ScYTe₂ (No. 166) by r2SCAN+rVV10 => unit cell volume (hexagonal axes, 12 atoms) 324.2 Å³, volume per atom 27.02 Å³
RuH3 (R-3c) by PET-OMat-S (machine-learned potential) => volume of the conventional unit cell (hexagonal axes, 24 atoms) 153.0 Å³, volume per atom 6.377 Å³
Ba7CaIr2O12 (R32) by r²SCAN => unit cell volume (hexagonal axes) 1112 Å³, number of atoms in the cell 66, volume per atom 16.85 Å³
CuAlO₂ (copper(I) aluminate) (No. 122) by LDA => cell volume V (Z = 4) 167.6 Å³
breithauptite (nickel monoantimonide) by SevenNet-l3i5 (machine-learned potential) => conventional cell volume 70.06 Å³, number of atoms in the cell 4, volume per atom 17.51 Å³
In₂SbAlAs₄ (No. 156) by PET-OMat-S (machine-learned potential) => unit cell volume 233.4 Å³, number of formula units Z 1, volume per atom 29.17 Å³
HfZrCAs (P4/mmm) by r²SCAN => unit-cell volume (4 atoms) 66.16 Å³, volume per atom 16.54 Å³
CrLiRb₂Br₆ (No. 164) by HSE06 => conventional cell volume 314.7 Å³, number of atoms in the cell 10
GaIr₂Sr₂Si (No. 99) by r²SCAN => unit-cell volume 139.5 Å³, number of atoms in the cell 6
orthorhombic silver niobium oxide (No. 57) by r²SCAN => volume of the unit cell (40 atoms) 490.0 Å³
SnPb₂Rb₃Cl₉ (No. 164) by r2SCAN+rVV10 => cell volume V 522.4 Å³, number of atoms in the cell 15
ZrSSe (C2/m) by PET-OMAD-S+D3(BJ) (machine-learned potential) => volume of the conventional unit cell 259.2 Å³, number of atoms in the cell 12
Al₅P₄As (No. 82) by PET-OMAD-S+D3(BJ) (machine-learned potential) => unit cell volume 407.6 Å³, number of formula units Z 2, volume per atom 20.38 Å³
Sn₂GePb₅ (No. 38) by GGA-PBEsol => unit-cell volume 595.2 Å³, number of formula units Z 2
Cu₂AgSb (No. 156) by GGA-PBE => unit cell volume 212.0 Å³, number of atoms in the cell 12
Au₁₅Ag₂₀Cr (No. 25) by r²SCAN => unit cell volume (Z = 1) 624.2 Å³
RbAgS (P-6m2) by SCAN+rVV10 => cell volume 79.15 Å³, number of formula units Z 1
ZnMgS₂ (No. 31) by r²SCAN => unit-cell volume (8 atoms) 168.8 Å³
InGaY₂N₄ (No. 65) by HSE06 => unit cell volume (16 atoms) 212.6 Å³, volume per atom 13.28 Å³
InTl₃At₄ (No. 139) by r2SCAN+rVV10 => unit cell volume 697.1 Å³, number of atoms in the cell 16, volume per atom 43.57 Å³
Sc5Sn3 (P63/mcm) by PW91 => cell volume V (16 atoms) 378.9 Å³
Zr₆AlCaN₈ (No. 160) by r²SCAN => unit cell volume (hexagonal axes, Z = 6) 1169 Å³, volume per atom 12.18 Å³
hcp elemental iron (No. 194) by GGA-PBEsol => volume of the conventional unit cell 19.58 Å³, number of atoms in the cell 2
PtNi₂Co₆Ti₃ (No. 12) by EAM (force field) => volume of the conventional unit cell (24 atoms) 307.1 Å³